DFT results

Q: What does DFT-HSE06 give for tetragonal PbSbSe2F [P4/nmm]?
A: The theoretical layer band gap is 0.40 eV.